GeBi2Te4 (space group R-3m) by rVV10 => unit cell volume (hexagonal axes) 712.6 Å³, number of atoms in the cell 21
WSeS (space group Imm2) by PET-OMAD-S+D3(BJ) (machine-learned potential) => unit-cell volume (Z = 8) 425.5 Å³, volume per atom 17.73 Å³
RhNiCuSi (space group F-43m) by AM05 => volume of the conventional unit cell (16 atoms) 185.1 Å³
Zr3Ru2NiGa3 (space group P-62m) by r²SCAN => volume of the conventional unit cell (9 atoms) 147.8 Å³
Fe4Pt4Ni (space group I4/mmm) by EAM (force field) => cell volume V 224.8 Å³, number of atoms in the cell 18, volume per atom 12.49 Å³
CsLiBaP2O7 (space group P2_1/c) by r²SCAN => unit cell volume (Z = 4) 795.8 Å³
Rb2PdOSe (space group Imm2) by HSE => unit cell volume 242.4 Å³, number of atoms in the cell 10
Na3Ba3AsSb2 (space group P-62m) by r²SCAN+D4+SOC => unit cell volume (9 atoms) 303.2 Å³
CrAlP2 (space group I-42d) by r²SCAN => unit-cell volume (16 atoms) 324.8 Å³
Heusler Co2MnSn by r²SCAN => volume of the conventional unit cell 210.7 Å³, number of atoms in the cell 16, volume per atom 13.17 Å³
Rb2TlI3 (space group Immm) by GGA-PBEsol => conventional cell volume (Z = 2) 549.8 Å³
MgCdHg2Te4 (space group P3m1) by r²SCAN => volume of the conventional unit cell 561.1 Å³, number of formula units Z 2
Pb2ZnTe3 (space group I-4m2) by PET-MAD-S 1.6 (machine-learned potential) => volume of the unit cell (12 atoms) 479.9 Å³
BaSr3Cd2Sb4 (space group Cm) by HSE => volume of the conventional unit cell 708.1 Å³, number of atoms in the cell 20
HfAuAl (space group P-62m) by MACE-MPA-0 (machine-learned potential) => cell volume V 164.5 Å³, number of atoms in the cell 9
Al2Ga4N2P3As (space group P1) by PET-OMat-S+D3(BJ) (machine-learned potential) => unit-cell volume (12 atoms) 205.8 Å³